rhombohedral KNbO3 (space group R3m)
functional: r²SCAN
volume of the conventional unit cell (hexagonal axes, Z = 3): 195.2 Å³